Simulation summary

Compound, Space group, Theory, Result
NaBiHf2O6, Imm2, r2SCAN, volume of the conventional unit cell (Z = 2) 263.8 Å³
BaSrZn2Si2, P-3m1, SG4, cell volume 146.8 Å³; number of formula units Z 1
La2Co2Sn, C2/c, r2SCAN, unit cell volume (Z = 4) 460.4 Å³; volume per atom 23.02 Å³
SrAl2HfO6, P4/mmm, MACE-MPA-0 (machine-learned potential), unit cell volume (10 atoms) 102.9 Å³
CuCrMnO4, Imma, PBE+U, unit cell volume 310.0 Å³; number of formula units Z 4
CaIrSiO5, C2/c, r2SCAN, cell volume (Z = 4) 369.9 Å³
Ga3B3As4P2, P3m1, r2SCAN, unit cell volume (12 atoms) 207.9 Å³
wurtzite CdTe, P63mc, MACE-MPA-0+D3(BJ) (machine-learned potential), cell volume V (Z = 2) 140.6 Å³
TiAsCl, P3m1, PBE+D3(BJ), cell volume (Z = 1) 61.02 Å³
SrGaScS4, P4/nbm, PBEsol, unit cell volume 333.5 Å³; number of atoms in the cell 14
Hf5Zr3Ti, P-62m, r2SCAN, conventional cell volume (Z = 1) 198.4 Å³; volume per atom 22.04 Å³
Ag2InGaS4, I-4, r2SCAN, volume of the conventional unit cell 368.8 Å³; number of atoms in the cell 16
Mg2CdHg5S8, I-42m, PET-MAD-S 1.6 (machine-learned potential), conventional cell volume (32 atoms) 804.3 Å³
Cs2LiAlCl6, Fm-3m, HSE06, volume of the unit cell 1044 Å³; number of atoms in the cell 40
ZrPt3S4Se4, P2/m, rVV10, conventional cell volume 260.0 Å³; number of formula units Z 1
Mg2AgCd, Fm-3m, SCAN, unit-cell volume (Z = 4) 299.1 Å³